Simulation summary

Compound, Symmetry, Method, Remark, Result
rhombohedral LaScB2O6, No. 148, DFT-PBEsol, -, cell volume (hexagonal axes) 350.5 Å³; number of formula units Z 3
rhombohedral ThSc3Zr6Pt7Au3Pb7Sn3, No. 160, r2SCAN+rVV10, -, cell volume (hexagonal axes) 2045 Å³; number of formula units Z 3
orthorhombic MgPb, No. 51, EAM (force field), doubtful: it relaxed to a cell whose proportions differ from the given one's by over 8%, cell volume (Z = 2) 102.7 Å³; volume per atom 25.68 Å³
rhombohedral SrNiMn2, No. 160, DFT-r2SCAN, not the ground state, "cell volume (hexagonal axes, Z = 3) 272.2 Å³"